DFT results

r²SCAN predicts that Cu3 Nb2 O8 (space group P-1) has a me* of 3.00 m_e.
r²SCAN predicts that Cd1 F1 O4 Re1 (space group C2/m) has a me* of 6.50 m_e.